Computed values

With PBEsol, we obtain for Pt2Ti3Al5 [P4/mmm] a volume per atom of 15.2 Å3/atom.